* YFe [R-3m]: DFT (r2SCAN) r²SCAN-calculated μ_0M_s 0.41 T